monoclinic Zn₄Cu₃Ni₂ [#12] by DFT-r2SCAN => elastic modulus c11 232 GPa, elastic modulus c12 139 GPa, elastic modulus c13 88.0 GPa, elastic modulus c22 200 GPa, elastic modulus c23 121 GPa, elastic modulus c33 243 GPa